DFT results

Q: What does r²SCAN give for B2 Co9 Ge4 (I-42m)?
A: The states at the Fermi level per eV per atom of its element (Co 3d) is 0.54, the states at the Fermi level per eV per atom of its element (Ge 4s) is 0.027, the states at the Fermi level per eV per atom of its element (Ge 4p) is 0.13 and the states at the Fermi level per eV per atom of its element (B 2p) is 0.12.

Q: What does r²SCAN give for Fe1 Ge2 Mg1 (Cmcm)?
A: The states at the Fermi level per eV per atom of its element (Fe 3d) is 0.53, the states at the Fermi level per eV per atom of its element (Ge 4s) is 0.018 and the states at the Fermi level per eV per atom of its element (Ge 4p) is 0.26.

Task: estimate the r²SCAN result for Cu5 Se2 Te2 (C2/m).
Answer: mean Bader charge (Cu) 0.34 e, mean Bader charge (Te) -0.25 e and mean Bader charge (Se) -0.61 e

Task: estimate the r²SCAN result for ordered NiSb0.75As0.25 (P-6m2).
Answer: reflectance (450 nm) 35 %, reflectance (550 nm) 57 %, reflectance (633 nm) 63 % and reflectance (650 nm) 64 %

Task: estimate the r²SCAN shifted to the HSE06 gap with spin–orbit coupling result for Cd1 H2 O6 Pu1 (P1).
Answer: refractive index at 589 nm (at 61° from b) 1.96, refractive index at 589 nm (at 29° from b) 2.32 and refractive index at 589 nm (at 42° from c) 2.47

Q: What does PBE0 give for the vacancy-magnesium pair (VO–MgAl) in rhombohedral perovskite LAO (remark: a level of Mg_Al–v_O may be missing)?
A: The binding energy (positive if they attract) (Mg_Al(0) + v_O(+2) → Mg_Al–v_O(+2)) is 0.28 eV, the binding energy (positive if they attract) (Mg_Al(-1) + v_O(+2) → Mg_Al–v_O(+1)) is 0.44 eV, the binding energy (positive if they attract) (Mg_Al(-1) + v_O(+1) → Mg_Al–v_O(0)) is 0.33 eV and the binding energy (positive if they attract) (Mg_Al(-1) + v_O(0) → Mg_Al–v_O(-1)) is 0.10 eV.

Task: estimate the HSE06 result for Ca1 Mg3(10-11) surface (P63/mmc) (3.9 Å thin film).
Answer: calculated band gap 0.00 eV

Task: estimate the r²SCAN+rVV10 with HSE06 band edges result for an oxygen-on-nitrogen antisite (ON) in CdCON2H4Cl2 (P-1) (Wyckoff site 2i, x = 0.23, y = 0.84, z = 0.42).
Answer: zero phonon line (hole capture at charge 0) 3.77 eV, relaxation energy (hole capture at charge 0) 1.49 eV, mean phonon energy (hole capture at charge 0) 35 meV, lower bound on the Huang Rhys factor (hole capture at charge 0) 42.6, classical barrier to nonradiative capture (hole capture at charge 0) 0.88 eV and emission peak if radiative (hole capture at charge 0) 2.28 eV

Q: What does r²SCAN give for a disordered solid solution of Ti0.875Hf0.125O2 (Pbca)?
A: The mixing energy is 9.2 meV/atom, the interaction parameter is 0.253 eV per shared site, the density is 4.84 g/cm³ and the volume above Vegard's law is 0.1 %.

Task: estimate the r²SCAN+rVV10 with HSE06 band edges result for I41/amd TiO2(101) on P-31m SrSb2O6(10-11).
Answer: valence offset (film less substrate) 0.833 eV and conduction offset (film less substrate) -0.429 eV

Task: estimate the r²SCAN result for Cu3GaO6 (C2/m).
Answer: energy of formation -0.84 eV per atom

Task: estimate the r²SCAN+rVV10 result for As3 Te4 Y8 Zn1 (R-3m).
Answer: nearest neighbours (Y–As) 2.86 Å, nearest neighbours (Y–Zn) 2.86 Å and nearest neighbours (Y–Te) 3.11 Å